We ran HSE06 on BaGaSi (space group Pmmm, orthorhombic) and found that its cell volume (6 atoms) is 160.4 Å³.
We ran r²SCAN+D3(BJ)-ATM on Rb3TaTe2Po2 (space group Fmm2, orthorhombic) and found that its cell volume is 1400 Å³ and its number of formula units Z is 4.
We ran SevenNet-l3i5 (machine-learned potential) on TiV2NbO8 (space group Pmmm) and found that its cell volume is 132.7 Å³, its number of atoms in the cell is 12 and its volume per atom is 11.05 Å³.
When InGeGaTe3 (space group Fmm2, orthorhombic) is calculated with HISS, the unit-cell volume is 667.8 Å³, the number of atoms in the cell is 24 and the volume per atom is 27.82 Å³.
When CdIn10SnTe12Se6 (space group P1, triclinic) is calculated with r²SCAN+rVV10, the unit-cell volume is 1015 Å³, the number of formula units Z is 1 and the volume per atom is 33.84 Å³.
We ran r²SCAN+SOC on ZrIr2In (space group I4/mmm, tetragonal) and found that its unit cell volume (Z = 2) is 136.7 Å³.
We ran r²SCAN on NbRuCoTi (space group F-43m, cubic) (remark: not the ground state) and found that its volume of the unit cell is 234.8 Å³ and its number of atoms in the cell is 16.
We ran PET-OMat-S (machine-learned potential) on cubic SrSnO3 and found that its unit cell volume (Z = 1) is 69.55 Å³.
We ran PET-OMAD-S (machine-learned potential) on ZrAg5 (space group P4/mmm, tetragonal) and found that its unit-cell volume is 104.4 Å³ and its number of formula units Z is 1.
When SnSi4C (space group Cm, monoclinic) is calculated with r²SCAN+SOC, the cell volume V is 224.6 Å³ and the number of atoms in the cell is 12.
We ran r²SCAN+rVV10 on CsEuHgTe3 (space group Cmcm, orthorhombic) and found that its unit cell volume is 906.0 Å³, its number of formula units Z is 4 and its volume per atom is 37.75 Å³.
When Li2RhGa (space group F-43m) is calculated with MACE-MPA-0 (machine-learned potential), the cell volume (16 atoms) is 216.8 Å³.
When NiPtAgCuGa4 (space group Pmm2) is calculated with PBEsol, the unit cell volume (8 atoms) is 115.1 Å³ and the volume per atom is 14.39 Å³.
We ran r²SCAN on W4Re2CN (space group P-6m2) and found that its unit cell volume is 102.9 Å³ and its number of formula units Z is 1.
We ran PBEsol on AlB4P4Sb (space group Imm2, orthorhombic) and found that its cell volume is 286.6 Å³, its number of atoms in the cell is 20 and its volume per atom is 14.33 Å³.
We ran r²SCAN on VTa2NbC4 (space group Pmmm) and found that its conventional cell volume (Z = 1) is 85.44 Å³.